{"compound": "InGa₃Al₄", "space_group": "Pm", "method": "DFT (r2SCAN)", "volume of the unit cell (8 atoms) [Å³]": 143.6}
{"compound": "Zr₃Pd₃Al₂", "space_group": "P6₃/mcm", "method": "DFT (r2SCAN)", "volume of the unit cell [Å³]": 285.9, "number of formula units Z": 2, "volume per atom [Å³]": 17.87}
{"compound": "vanadium(IV) oxide (VO₂)", "space_group": "Imma", "method": "DFT-PBEsol", "volume of the unit cell (12 atoms) [Å³]": 186.2}
{"compound": "Rh₇Cd", "space_group": "Fm3̄m", "method": "DFT-PBEsol", "volume of the unit cell (32 atoms) [Å³]": 450.1}
{"compound": "Cu₇Al", "space_group": "Fm3̄m", "method": "DFT (r2SCAN)", "volume of the unit cell (Z = 4) [Å³]": 376.6}
{"compound": "Ba2BN2F", "space_group": "Pnma", "method": "DFT (r2SCAN)", "volume of the unit cell [Å³]": 468.5, "number of atoms in the cell": 24}
{"compound": "Mo₂As₂O", "space_group": "R3̄m", "method": "BLYP", "volume of the unit cell (hexagonal axes, Z = 3) [Å³]": 329.3, "volume per atom [Å³]": 21.95}
{"compound": "ZrTi₄", "space_group": "I4/m", "method": "DFT (r2SCAN)", "volume of the unit cell [Å³]": 184.9, "number of formula units Z": 2}
{"compound": "CdGaBO₄", "space_group": "I4̄", "method": "DFT (r2SCAN)", "volume of the unit cell [Å³]": 164.4, "number of formula units Z": 2}
{"compound": "cesium nickel tribromide (CsNiBr₃)", "space_group": "P6₃/mmc", "method": "DFT (r2SCAN)", "volume of the unit cell (Z = 2) [Å³]": 311.4, "volume per atom [Å³]": 31.14}
{"compound": "Y₂Se₂Te", "space_group": "Immm", "method": "PET-OMAD-S+D3(BJ) (machine-learned potential)", "volume of the unit cell (Z = 2) [Å³]": 290.2}
{"compound": "CaFeOSe", "space_group": "Cmc2₁", "method": "DFT (r2SCAN)", "volume of the unit cell (16 atoms) [Å³]": 300.6}
{"compound": "Ga₃Al₂Sb₅", "space_group": "C2", "method": "r²SCAN+D4", "volume of the unit cell [Å³]": 575.0, "number of atoms in the cell": 20}
{"compound": "Cu₄HfTe₄", "space_group": "P4̄3m", "method": "r²SCAN+rVV10", "volume of the unit cell [Å³]": 219.2, "number of atoms in the cell": 9}
{"compound": "elemental gallium (Ga)", "space_group": "Cmcm", "method": "PET-OMat-S (machine-learned potential)", "volume of the unit cell (4 atoms) [Å³]": 77.02, "volume per atom [Å³]": 19.26}
{"compound": "Zr₂SnGeO₈", "space_group": "I4̄2m", "method": "DFT-PBE", "volume of the unit cell [Å³]": 270.1, "number of formula units Z": 2}
{"compound": "yttrium oxide bromide (YOBr)", "space_group": "P4/nmm", "method": "vdW-DF2", "volume of the unit cell (6 atoms) [Å³]": 133.4}
{"compound": "argentous oxide (Ag₂O)", "space_group": "Imma", "method": "PET-OMAD-S (machine-learned potential)", "volume of the unit cell (Z = 4) [Å³]": 189.2, "volume per atom [Å³]": 15.76}
{"compound": "Y3FeO6", "space_group": "Cmc21", "method": "PBE+U", "volume of the unit cell [Å³]": 543.2, "number of formula units Z": 4}
{"compound": "Ti2Mo2S3Se5", "space_group": "P3m1", "method": "GFN1-xTB (tight binding)", "remark": "doubtful: it relaxed to a cell whose proportions differ from the given one's by over 8%", "volume of the unit cell [Å³]": 227.2, "number of atoms in the cell": 12, "volume per atom [Å³]": 18.94}
{"compound": "CsNaPbF6", "space_group": "P312", "method": "optB88-vdW", "volume of the unit cell [Å³]": 196.3, "number of atoms in the cell": 9}
{"compound": "Hf₃O₄(CO₄)", "space_group": "I4̄2m", "method": "DFT (r2SCAN)", "volume of the unit cell [Å³]": 240.7, "number of formula units Z": 2}
{"compound": "lithium metavanadate (LiVO₃)", "space_group": "P2₁/c", "method": "DFT (r2SCAN)", "volume of the unit cell (40 atoms) [Å³]": 472.0}
{"compound": "B₂NP", "space_group": "P3m1", "method": "DFT (LDA)", "volume of the unit cell (Z = 1) [Å³]": 34.16, "volume per atom [Å³]": 8.540}
{"compound": "BaWO4", "space_group": "P21/c", "method": "DFT (r2SCAN)", "volume of the unit cell (Z = 8) [Å³]": 712.8, "volume per atom [Å³]": 14.85}
{"compound": "Rb₂Cu₂Si₈O₁₉", "space_group": "P2₁/m", "method": "DFT (r2SCAN)", "volume of the unit cell (Z = 2) [Å³]": 946.7, "volume per atom [Å³]": 15.27}
{"compound": "Nb₂MoWS₄Se₄", "space_group": "Pm", "method": "r²SCAN+D3(BJ)", "volume of the unit cell (12 atoms) [Å³]": 240.1}
{"compound": "InGa₂Al₂Sb₅", "space_group": "Cm", "method": "DFT-PBEsol", "volume of the unit cell [Å³]": 598.3, "number of atoms in the cell": 20}
{"compound": "Zn₄SeS₃", "space_group": "Pmn2₁", "method": "DFT (r2SCAN)", "volume of the unit cell [Å³]": 325.4, "number of formula units Z": 2}
{"compound": "BePb3S4", "space_group": "I-42m", "method": "DFT (r2SCAN)", "volume of the unit cell (Z = 2) [Å³]": 460.6}
{"compound": "InGaAl₂Sb₂As₂", "space_group": "Cm", "method": "PET-MAD-S 1.6 (machine-learned potential)", "volume of the unit cell [Å³]": 434.9, "number of atoms in the cell": 16}
{"compound": "Mn", "space_group": "Im-3m", "method": "DFT (r2SCAN)", "volume of the unit cell [Å³]": 29.84, "number of atoms in the cell": 2}